First-principles data

We ran r2SCAN on MgCu$_4$Ge$_2$ (space group No. 166) and found that its L* value is 81, its a* value is 3, its CIE 1976 b* coordinate is 11 and its chroma (C*$_{ab}$) is 12.
We ran HSE06 + spin-orbit coupling on n-type conduction in Cu$_2$SiO$_3$ (space group No. 44) and found that its maximum S²σ/τ at 300 K is 3.2 ×10¹⁰ W/(m K² s), its maximum S²σ/τ at 600 K is 8.7 ×10¹⁰ W/(m K² s) and its maximum S²σ/τ at 900 K is 16 ×10¹⁰ W/(m K² s).
We ran r2SCAN on Sc$_4$InC$_2$Bi (space group No. 187) and found that its compression modulus is 94 GPa.
When Co$_\text{Sn}$ in hexagonal PtSn (1 of 16 replaced) is calculated with PBEsol, the D(E) averaged from about 0.4 eV below to about 0.4 eV above E$_F$ is 0.463 states/eV per atom, the spin polarisation of the electronic states near the Fermi level is -20.83 %, the total magnetic moment per cell is 2.141 μB and the maximum spin magnetic moment on a single atom is 2.023 μB.
We ran HSE06 on ZrTa3Pt2Ge4 (space group Cm) (remark: doubtful: the cell and its end members may not have kept one structure) and found that its mixing enthalpy with respect to C2/m Zr$_2$PtGe$_2$ and C2/m Ta$_2$PtGe$_2$ is 13.82 meV per atom.
We ran r2SCAN on HoAlTeO$_6$ (space group No. 163) (remark: 4f levels left out) and found that its calculated E$_g$ (direct) is 4.51 eV, its calculated fundamental gap including spin–orbit effects is 4.43 eV and its calculated smallest direct gap including spin–orbit coupling (SOC) is 4.51 eV.
We ran PBEsol on Ti$_5$Ir (space group No. 123) and found that its compression modulus is 142 GPa.
When Cr$_2$Se$_2$ICl (space group No. 25) is calculated with r2SCAN+rVV10, the magnitude of the Cr spin magnetic moment with spin-orbit coupling is 2.88 μB, the magnitude of the Se spin magnetic moment with spin-orbit coupling is 0.15 μB and the total spin mag. moment incl. SO coupling is 6.01 μB per formula unit.
We ran r2SCAN on Mg$_3$ZnO$_4$ (space group No. 221) ((001)-plane biaxial strain: +1%) and found that its ρ is 4.419 g/cm^3, its average nearest-neighbor distance is 2.094 Å, its smallest first-neighbour distance of oxygen is 2.094 Å, its distance from oxygen to the furthest atom in its first coordination sphere is 2.130 Å and its ε$_{zz}$ (z normal to the (001) plane) is -0.725 %.
We ran HSE06 on ZrO2 (space group P42/nmc) (+0.75% shear strain between [100] and [001]) and found that its electron band mass is 0.79 m₀.
We ran r2SCAN+rVV10 on monoclinic HfS$_3$ (001) covered by antifluorite Ir$_2$P (100) and found that its smallest cross-interface atomic separation is 2.29 Å and its interface dipole Δ is 0.23 eV.
We ran BLYP on NiAgSn$_2$ (space group No. 11) and found that its D(E) averaged from about 0.2 eV below to about 0.2 eV above E$_F$ is 0.381 states/eV per atom.